1. Sr₃La₂CoFe₄O₁₅ (space group R3̄m): r2SCAN+U nearest neighbours (Fe–O) 1.91 Å, nearest neighbours (Co–O) 1.93 Å, nearest neighbours (La–O) 2.62 Å, nearest neighbours (Sr–O) 2.73 Å
2. MnHC₂O₃ (space group P2₁/c), T = 300 K: r²SCAN frequency below which heat is carried in 100 nm grains (50%) 63 cm-1, frequency below which heat is carried in 100 nm grains (90%) 169 cm-1
3. KRhZnH₆ (space group P312): r²SCAN energy above hull 12 meV/atom, cohesive energy 2.66 eV/atom, density 3.35 g/cm³
4. NiOTe (space group P4/nmm): r²SCAN states at Fermi level with spin-orbit coupling 0.26 per eV per atom
5. Hf₂ZrC₂ (space group R3̄m): PBEsol with spin–orbit coupling plasma energy (a) 3.6 eV, plasma energy (c) 2.7 eV
6. BaBe₂VF₈ (space group R3̄): r2SCAN+U calculated band gap 3.71 eV
7. Ca₅PbTe₆ (space group C2/m): r2SCAN+rVV10 energy above hull 11 meV/atom, cohesive energy 4.11 eV/atom, density 5.00 g/cm³, formation energy with spin-orbit coupling -1.651 eV/atom
8. Al₂VF₉ (space group P3̄m1): r2SCAN with spin–orbit coupling spin magnetisation 0.15 T